Calculated properties

1. BaPbF6 (R-3, rhombohedral), shear strain of +4.5% between the [1-100] and [0001] directions: HSE06+BSE lowest direct exciton binding energy 2.105 eV, energy of the first bright exciton 3.696 eV, refractive index at λ = 589 nm from the Bethe–Salpeter equation 1.732
2. BaMgS2O8 (R-3, rhombohedral), +2.4% equibiaxial strain in (10-10): HSE06+BSE lowest direct exciton binding energy 1.144 eV, energy of the first bright exciton 6.854 eV, refractive index at λ = 589 nm from the Bethe–Salpeter equation 1.699
3. ZnTiF6 (Fm-3m, cubic), external pressure of 8 GPa: G0W0+BSE lowest direct exciton binding energy 2.379 eV, energy of the first bright exciton 6.630 eV, refractive index at λ = 589 nm from the Bethe–Salpeter equation 1.536
4. CF5NS2 (P-1), at 4.5 GPa: HSE06+BSE lowest direct exciton binding energy 2.894 eV
5. Ca2MoSeO8 (I-4), +5.4% shear strain between [110] and [001]: HSE06+BSE lowest direct exciton binding energy 2.037 eV, energy of the first bright exciton 4.813 eV, refractive index at λ = 589 nm from the Bethe–Salpeter equation 1.980
6. Ba2MgF6 (I4/mmm, tetragonal): HSE06+BSE lowest direct exciton binding energy 1.308 eV, refractive index at λ = 589 nm from the Bethe–Salpeter equation 1.627